MnHf3Se6 in R-3 was studied in r2SCAN, where its PDOS(EF) of manganese 3d orbitals per eV per atom of Mn equals 0.22, its PDOS(EF) of hafnium 5d orbitals per eV per atom of Hf equals 0.70 and its PDOS(EF) of selenium 4p orbitals per eV per atom of Se equals 0.078. SrCa6Rh in C2/c was studied in r2SCAN, where its PDOS(EF) of strontium 4d orbitals per eV per atom of Sr equals 0.94, its PDOS(EF) of calcium 3d orbitals per eV per atom of Ca equals 0.45 and its PDOS(EF) of rhodium 4d orbitals per eV per atom of Rh equals 0.087. Within r2SCAN, Hf2PdGa in P4/mmm is found to have a PDOS(EF) of hafnium 5d orbitals per eV per atom of Hf of 0.92, a PDOS(EF) of palladium 4d orbitals per eV per atom of Pd of 0.31, a PDOS(EF) of gallium 4s orbitals per eV per atom of Ga of 0.013 and a PDOS(EF) of gallium 4p orbitals per eV per atom of Ga of 0.12. Hf3Pd2Zn4 in C2/m was studied in r2SCAN, where its PDOS(EF) of hafnium 5d orbitals per eV per atom of Hf equals 0.88, its PDOS(EF) of palladium 4d orbitals per eV per atom of Pd equals 0.18 and its PDOS(EF) of zinc 3d orbitals per eV per atom of Zn equals 0.013. Within r2SCAN, MgSi in Cmcm is found to have a PDOS(EF) of silicon 3p orbitals per eV per atom of Si of 0.33. K2U2HfS6 in C2/m was studied in r²SCAN+rVV10, where its PDOS(EF) of uranium 6d orbitals per eV per atom of U equals 0.022, its PDOS(EF) of uranium 5f orbitals per eV per atom of U equals 0.34, its PDOS(EF) of hafnium 5d orbitals per eV per atom of Hf equals 0.023 and its PDOS(EF) of sulfur 3p orbitals per eV per atom of S equals 0.014. Within r2SCAN, ScAu8Zn4 in I4/mmm is found to have a PDOS(EF) of scandium 3d orbitals per eV per atom of Sc of 1.04, a PDOS(EF) of gold 5d orbitals per eV per atom of Au of 0.070 and a PDOS(EF) of zinc 3d orbitals per eV per atom of Zn of 0.006. Sr2Pd4Sb3P in P-4m2 was studied in r2SCAN, where its PDOS(EF) of strontium 4d orbitals per eV per atom of Sr equals 0.35, its PDOS(EF) of palladium 4d orbitals per eV per atom of Pd equals 0.31, its PDOS(EF) of antimony 5s orbitals per eV per atom of Sb equals 0.040, its PDOS(EF) of antimony 5p orbitals per eV per atom of Sb equals 0.54 and its PDOS(EF) of phosphorus 3p orbitals per eV per atom of P equals 0.43. Within r2SCAN, TiPt3Al in C2/c is found to have a PDOS(EF) of titanium 3d orbitals per eV per atom of Ti of 0.75, a PDOS(EF) of platinum 5d orbitals per eV per atom of Pt of 0.21 and a PDOS(EF) of aluminum 3p orbitals per eV per atom of Al of 0.22. TiVMn in Amm2 was studied in r2SCAN, where its PDOS(EF) of titanium 3d orbitals per eV per atom of Ti equals 0.67, its PDOS(EF) of vanadium 3d orbitals per eV per atom of V equals 0.74 and its PDOS(EF) of manganese 3d orbitals per eV per atom of Mn equals 0.41. KAu4Sn6 in Fddd was studied in r2SCAN, where its PDOS(EF) of gold 5d orbitals per eV per atom of Au equals 0.070, its PDOS(EF) of tin 5s orbitals per eV per atom of Sn equals 0.060 and its PDOS(EF) of tin 5p orbitals per eV per atom of Sn equals 0.35. Within r²SCAN+rVV10, Y2Se in P-3m1 is found to have a PDOS(EF) of yttrium 4d orbitals per eV per atom of Y of 0.70 and a PDOS(EF) of selenium 4p orbitals per eV per atom of Se of 0.067.